(110) tetragonal K2AlF5 surface in P4/mmm, outermost layer half a layer of K, subsurface F by DFT (r2SCAN) → surface energy 0.41 J/m2
(-1101) triclinic GeSiB38As38 surface in P1 by DFT (r2SCAN) → surface energy 1.64 J/m2
(100) cubic NbFe3Ni12 surface in Im-3m by DFT (r2SCAN) → surface energy 2.56 J/m2
(20-21) hexagonal Co2Rh surface in P63/mmc by DFT (r2SCAN) → surface energy 2.42 J/m2
(011) CaIrO3-type MgGeO3 surface, outermost layer O, subsurface O and O by DFT (r2SCAN) → surface energy 0.98 J/m2
Rh2FeSb in I4/mmm, (213) surface by DFT (r2SCAN) → surface energy 1.31 J/m2
(010) orthorhombic VPd2 surface in Immm by DFT (r2SCAN) → surface energy 1.87 J/m2
(100) orthorhombic Ta2Ni3S8 surface in Pbam, outermost layer S, subsurface Ni, S, S, Ta and S by DFT (r2SCAN) → surface energy 0.24 J/m2
(102) tetragonal Cu2AuGaTe4 surface in I-42m, outermost layer Cu2AuGaTe4, subsurface Cu2AuGaTe4 by r²SCAN+rVV10 → surface energy 0.49 J/m2
(101) tetragonal BaNi2P2 surface in I4/mmm, outermost layer half a layer of Ba, subsurface Ni by DFT (r2SCAN) → surface energy 0.85 J/m2
(31-1) monoclinic NaP4N7 surface in C2/c by DFT (r2SCAN) (remark: perhaps lowered by a distortion) → surface energy 1.57 J/m2
(10-11) hexagonal NaRaP surface in P63/mmc by DFT (r2SCAN) (remark: may be polar) → surface energy 0.62 J/m2
corderoite (Hg3S2Cl2), (100) surface plane, outermost layer half a layer of Cl, subsurface half a layer of Hg, half a layer of Cl and Hg by r²SCAN+rVV10 → surface energy 0.41 J/m2
(10-1) monoclinic Ti6O7N3 surface in Cm by DFT (r2SCAN) → surface energy 1.14 J/m2
(01-12) rhombohedral Sr4Ti3Nb2O15 surface in R-3m by DFT (r2SCAN) → surface energy 1.08 J/m2
GaPSe2S2 in C2, (100) surface by r²SCAN+rVV10 → surface energy 0.47 J/m2
(001) tetragonal Ni3Cd2Ga2 surface in I4/mmm, spin polarization neglected by DFT (r2SCAN) → surface energy 0.75 J/m2
(010) orthorhombic Li2AgBi surface in Pnma by r²SCAN+D4 → surface energy 0.58 J/m2
(010) orthorhombic W5Ag surface in Cmmm, 13.9-Å-thick slab by DFT (PBEsol) → surface energy 4.33 J/m2
(11-20) hexagonal Sn6SiO8 surface in P63mc by DFT (r2SCAN) → surface energy 0.31 J/m2
(0001) hexagonal Pt3Pd surface in P63/mmc, 4.6-Å-thick slab by MACE-MPA-0 (machine-learned potential) → surface energy 1.39 J/m2
(11-21) hexagonal TiGe2 surface in P6222 by DFT (r2SCAN) → surface energy 1.35 J/m2
Au3Ag3In2 in P3m1, (11-20) surface, 4.4 Å film by DFT (r2SCAN) (remark: doubtful: it includes the strain energy of another functional's geometry) → surface energy 0.75 J/m2
(001) γ2-CoZn13 surface, outermost layer half a layer of Zn, subsurface Zn and 2 Zn by DFT (r2SCAN) → surface energy 1.16 J/m2
(110) cubic RhSi2 surface in Fm-3m by DFT (r2SCAN) → surface energy 1.39 J/m2
(102) orthorhombic Mg3In2Ge3 surface in Pnma by DFT (r2SCAN) → surface energy 0.57 J/m2
(311) cubic Hf2Co surface in Fd-3m, spin polarization neglected by DFT (r2SCAN) → surface energy 2.12 J/m2
(01-18) rhombohedral ZrTi3N4 surface in R-3m by DFT (r2SCAN) → surface energy 1.44 J/m2
Hg2Zn2S3Te in P3m1, (11-20) surface, 8.1 Å film by hybrid DFT (HSE06) (remark: doubtful: it includes the strain energy of another functional's geometry) → surface energy 0.06 J/m2
(103) tetragonal Zr3SiO8 surface in I-42m by r²SCAN+rVV10 → surface energy 1.77 J/m2
(023) orthorhombic MnTi2O5 surface in Cmcm by r²SCAN+U → surface energy 0.79 J/m2
(101) chalcopyrite CdSnAs2 surface by DFT (r2SCAN) → surface energy 0.57 J/m2